* Mn<sub>2</sub>GeI<sub>6</sub> (P-31m), sheet, number of layers: 1: r2SCAN meta-GGA (remark: not the ground state; doubtful: it includes the strain energy of another functional's geometry) ΔE<sub>f</sub> -0.81 eV per atom
* SrZrNi<sub>10</sub> (Pmmm): r2SCAN meta-GGA bulk resistivity times mean free path along the axis where the product is largest 17.0 ×10⁻¹⁶ Ω m², charge-current spin polarization P<sub>j</sub> 7 %